Simulation summary

compound & symmetry & functional & quadrupole coupling size (Mg) [MHz] & highest NQR line (Mg) [MHz] & field gradient Vzz (Si) [×10²¹ V/m²] & field gradient's asymmetry (Si) \\
\hline
tetragonal BaMgAu₅Si₂ & P4/mmm & DFT-r2SCAN & 0.500 & 0.150 & -0.66 & 0.00 \\